Calculated properties

HSE06 with spin–orbit coupling run on RbBiSiS4 (P21/c), CB electrons finished: thermopower at 900 K for a doping level of 1e+18 cm⁻³ = -658 μV K⁻¹, thermopower at 900 K for a doping level of 1e+19 cm⁻³ = -460 μV K⁻¹, thermopower at 900 K for a doping level of 1e+20 cm⁻³ = -263 μV K⁻¹, thermopower at 900 K for a doping level of 1e+21 cm⁻³ = -78 μV K⁻¹
r2SCAN+U run on VO(SeO3) (P21/c) finished: mean net atomic charge of V from Bader analysis = 2.17 e, mean net atomic charge of Se from Bader analysis = 2.15 e, mean net atomic charge of O from Bader analysis = -1.08 e
HSE06 hybrid DFT run on BaLa3Zn2 (P4mm) finished: atomic volume = 34.2 A^3/atom
r2SCAN meta-GGA run on Sc6ZrSn intermetallic (P4/mmm) finished: G = 29.2 GPa, Young modulus = 75.9 GPa, negative ratio of transverse to axial strain = 0.30, density = 4.17 g/cm3, modulus of hydrostatic compression = 62.7 GPa, Ranganathan–Ostoja-Starzewski anisotropy index = 2.3
r2SCAN with spin–orbit coupling run on lithium rhodium hydride (Li3RhH4) (Cmcm), free holes (remark: The undoped crystal's own electrons and holes change the coefficient by 10 μV/K or more up to 10¹⁹ per cm³ at 600 K and up to 10²⁰ at 900 K, and the second set's often at heavier doping and lower temperature too. Those values, of which some even have their sign reversed, hang on the gap, and on giving electrons and holes the same relaxation time. r2SCAN usually makes a gap too narrow. HSE06 gives these bands a gap of 1.00 eV) finished: thermopower at 900 K for a doping level of 1e+18 cm⁻³ = -25 μV K⁻¹, thermopower at 900 K for a doping level of 1e+19 cm⁻³ = 122 μV K⁻¹, thermopower at 900 K for a doping level of 1e+20 cm⁻³ = 332 μV K⁻¹, thermopower at 900 K for a doping level of 1e+21 cm⁻³ = 145 μV K⁻¹
r2SCAN+rVV10 run on C7H11N3O2S (P-1) finished: C 2p orbital occupancy per atom = 2.8, band center ε_2p − E_VBM of occupied C states = -4.99 eV, H 1s orbital occupancy per atom = 0.7, band center ε_1s − E_VBM of occupied H states = -5.11 eV, O 2p orbital occupancy per atom = 4.4, band center ε_2p − E_VBM of occupied O states = -3.50 eV
r2SCAN+U run on LaTi0.75Cr0.25O3 (Pnma), configurationally random alloy finished: mean nearest-neighbour Ti–O distance = 2.04 Å, mean nearest-neighbour Cr–O distance = 2.00 Å
r2SCAN+U run on aluminum vanadium fluoride (AlVF5) (Immm) finished: G = 44.5 GPa, Young modulus = 118 GPa, negative ratio of transverse to axial strain = 0.32, density = 3.44 g/cm3, modulus of hydrostatic compression = 109 GPa, Ranganathan–Ostoja-Starzewski anisotropy index = 8.9
DFT (PBEsol) run on Li3BiSe4 (Cmmm) finished: density of states N(E) averaged over approximately E_F ± 0.2 eV = 0.237 states/eV per atom
r2SCAN meta-GGA run on HfPdCu intermetallic (P4/mmm) finished: atomic volume = 15.9 A^3/atom
r2SCAN meta-GGA run on elpasolite Rb2NaInF6 finished: F 2p orbital occupancy per atom = 5.7, band center ε_2p − E_VBM of occupied F states = -0.74 eV
MACE-MPA-0 (machine-learned potential) run on cobalt ruthenium phosphide (CoRuP2) (P21/m) finished: G_VRH = 72.11 GPa, Young's modulus (Voigt–Reuss–Hill average) = 190.1 GPa, Poisson's ratio (Voigt–Reuss–Hill average) = 0.318, speed of sound (longitudinal, polycrystalline) = 6.098 km s⁻¹, polycrystalline transverse sound velocity = 3.148 km s⁻¹, Debye temperature Θ_D from the average sound velocity = 450.2 K
r2SCAN meta-GGA run on C2O2N2Br2 (P212121) finished: r²SCAN energy gap without spin-orbit interaction = 3.27 eV
HSE06 with spin–orbit coupling run on LuOI (P4/nmm), holes finished: thermopower at 300 K for a doping level of 1e+18 cm⁻³ = 577 μV K⁻¹, thermopower at 300 K for a doping level of 1e+19 cm⁻³ = 390 μV K⁻¹, thermopower at 300 K for a doping level of 1e+20 cm⁻³ = 249 μV K⁻¹, thermopower at 300 K for a doping level of 1e+21 cm⁻³ = 111 μV K⁻¹
r2SCAN meta-GGA run on scandium chromium iron carbide (Sc2Cr4Fe3C3) (C2/c) finished: formation energy per atom = -0.15 eV/atom
r2SCAN+U+rVV10 run on K2TlCuBr5 (Cmc21) finished: net magnetization = 0.00 Bohr magnetons per atom